- Ag3PO4 (space group Pmn21): DFT (r2SCAN) G-modulus 8.7 GPa, E-modulus 24.9 GPa, Poisson's ratio (μ) 0.44, mass per unit volume 6.29 g/cc, bulk modulus (K) 63.5 GPa, elastic anisotropy index Aᵁ 14 [measured: Ag3PO4 (cubic, P-43n): density = 6.37 g/cm³ (298 K)]
- CaGe2O5(100) [P-1]/zirconia(101) [P42/nmc] junction: r2SCAN+rVV10 with HSE06 band edges valence band offset Ev(CaGe2O5) − Ev(ZrO2) -1.01 eV, conduction band offset Ec(CaGe2O5) − Ec(ZrO2) -2.03 eV
- Fm-3m ThP(100) on F-43m GaSb(110): r2SCAN+rVV10 shortest interfacial contact distance 2.58 Å, interfacial dipole -1.55 eV
- Sn3TeSeS (space group P21/m), holes in the valence band: HSE06 with spin–orbit coupling Seebeck coefficient S at T = 900 K and doping concentration 1e+18 cm⁻³ -70 μV K⁻¹, Seebeck coefficient S at T = 900 K and doping concentration 1e+19 cm⁻³ 346 μV K⁻¹, Seebeck coefficient S at T = 900 K and doping concentration 1e+20 cm⁻³ 239 μV K⁻¹, Seebeck coefficient S at T = 900 K and doping concentration 1e+21 cm⁻³ 89 μV K⁻¹
- Co2NiGe6 (space group P-3m1), spin-orbit: if heavy: r2SCAN with the coupling to phonons r2SCAN electronic specific heat coefficient γ, including any spin-orbit correction 7.96 mJ/(mol K²)
- PdPtAu (space group C2/m): DFT (r2SCAN) calculated band-gap energy (incl. SOC) 0.00 eV
- La3Sb2Se (space group P-3m1): DFT-PBEsol lowest zone-center optical phonon frequency (negative if imaginary) 73.76 cm⁻¹, phonon resistivity ρph perpendicular to c at T = 300 K 31.24 μΩ cm, phonon resistivity ρph parallel to c at T = 300 K 41.00 μΩ cm, electron-phonon coupling parameter 0.236, electron mean free path at 300 K 8.847 nm
- Ca5Sb3F (space group I4/mcm): r2SCAN+rVV10 vibrational Helmholtz free energy at 50 K 28 meV per atom, vibrational Helmholtz free energy at 100 K 23 meV per atom, vibrational Helmholtz free energy at 200 K 1 meV per atom, vibrational Helmholtz free energy at 298 K -31 meV per atom, vibrational Helmholtz free energy at 600 K -174 meV per atom, vibrational Helmholtz free energy at 1000 K -424 meV per atom
- junction between HgxCd1−xS (x = 0.3125) and indium phosphide grown on InP(110): HSE06 with spin–orbit coupling valence band offset Ev(Hg0.3125Cd0.6875S) − Ev(InP) -0.582 eV, calculated energy gap of Hg0.3125Cd0.6875S 1.473 eV, calculated energy gap of InP 1.384 eV
- Zn4B6O13 (space group I-43m): DFT (r2SCAN) mass per unit volume 4.27 g/cc, decomposition energy ΔEd (compound minus competing phases) -39 meV per atom, cohesive energy of the solid 5.78 eV per atom
- HfRuZn11 (space group C2/m): DFT (r2SCAN) heat of formation -0.12 eV per atom
- CaMgSiO4 olivine: hybrid DFT (HSE06) calculated energy gap 6.53 eV